Calculated properties

r²SCAN+rVV10 gives the (011) facet of CsDyMgSe3 (space group Cmcm, no. 63) a γ_surf of 0.51 J/m^2.

r²SCAN+U predicts that WO(AsO4) (space group C2/c, no. 15) has a calculated smallest direct gap of 1.32 eV and a bandgap calculated with spin–orbit coupling (SOC) of 1.20 eV.